Computed values

According to PBE+U, CsLiVO3 (Cmcm, orthorhombic) has a volume of the unit cell (Z = 4) of 417.6 Å³.

According to GFN1-xTB (tight binding), Ga5AlPAs5 (Pm, monoclinic) has a volume of the unit cell of 280.9 Å³ and a number of formula units Z of 1.